monoclinic TiSnO₄ (Cm) / DFT-r2SCAN / main Raman peak position: 153 cm-1 / area percentage of the strongest Raman peak: 15 / Raman efficiency (strongest line): 320 ×10⁻⁹ per cm per sr / summed Raman efficiency ΣS_i (all peaks): 2200 ×10⁻⁹ per cm per sr / mean optical dielectric constant: 5.13
orthorhombic indium sulfide (Cmc2₁) / r²SCAN+rVV10 and r²SCAN / main Raman peak position: 106 cm-1 / area percentage of the strongest Raman peak: 24 / Raman efficiency (strongest line): 1000 ×10⁻⁹ per cm per sr / summed Raman efficiency ΣS_i (all peaks): 4400 ×10⁻⁹ per cm per sr / mean optical dielectric constant: 6.24; vs observed: In2S3 (I41/amd): electronic permittivity 6.5
tetragonal CsSbClF₃ (I4̄2m) / DFT-r2SCAN / main Raman peak position: 552 cm-1 / area percentage of the strongest Raman peak: 24 / Raman efficiency (strongest line): 100 ×10⁻⁹ per cm per sr / summed Raman efficiency ΣS_i (all peaks): 420 ×10⁻⁹ per cm per sr / mean optical dielectric constant: 2.74
trigonal BaSr₂MgSi₂O₈ (P3̄m1) / DFT-r2SCAN / main Raman peak position: 884 cm-1 / area percentage of the strongest Raman peak: 54 / Raman efficiency (strongest line): 37 ×10⁻⁹ per cm per sr / summed Raman efficiency ΣS_i (all peaks): 69 ×10⁻⁹ per cm per sr / mean optical dielectric constant: 3.14
delafossite YCuO₂ (R3̄m) / DFT-r2SCAN / main Raman peak position: 372 cm-1 / area percentage of the strongest Raman peak: 72 / Raman efficiency (strongest line): 83 ×10⁻⁹ per cm per sr / summed Raman efficiency ΣS_i (all peaks): 120 ×10⁻⁹ per cm per sr / mean optical dielectric constant: 4.63
orthorhombic SrZn₂O₃ (Immm) / DFT-r2SCAN / main Raman peak position: 383 cm-1 / area percentage of the strongest Raman peak: 55 / Raman efficiency (strongest line): 29 ×10⁻⁹ per cm per sr / summed Raman efficiency ΣS_i (all peaks): 52 ×10⁻⁹ per cm per sr / mean optical dielectric constant: 4.14
monoclinic zinc borate phosphate (Cm) / DFT-r2SCAN / main Raman peak position: 986 cm-1 / area percentage of the strongest Raman peak: 10 / Raman efficiency (strongest line): 14 ×10⁻⁹ per cm per sr / summed Raman efficiency ΣS_i (all peaks): 130 ×10⁻⁹ per cm per sr / mean optical dielectric constant: 3.08
triclinic lanthanum disilicate (P1) / DFT-r2SCAN / main Raman peak position: 352 cm-1 / area percentage of the strongest Raman peak: 8 / Raman efficiency (strongest line): 16 ×10⁻⁹ per cm per sr / summed Raman efficiency ΣS_i (all peaks): 220 ×10⁻⁹ per cm per sr / mean optical dielectric constant: 3.42